Calculated properties

Zn2Ge2AsP3 (C2, monoclinic), temperature: 300, grain: 50, mass of: As, mass: 31.0 by Boltzmann equation in r2SCAN+rVV10, with As's mass set to 31 => mean lattice thermal conductivity in grains of 50 nm at 300 K by the Boltzmann equation in r2SCAN, with one element's mass changed 7.54 W/(m K)